Calculated properties

With DFT-r2SCAN, we obtain for Y₃Pd₂In (space group P4/mmm, tetragonal) a Drude plasma frequency of 4.94 eV, a r.m.s. Fermi speed of 6.13 ×10⁵ m/s, a product of resistivity and mean free path of 12.8 ×10⁻¹⁶ Ω m², a plasma frequency along the direction where it is lowest of 4.52 eV, a maximum plasma frequency of 5.13 eV and a ρ × λ (best axis) of 11.8 ×10⁻¹⁶ Ω m².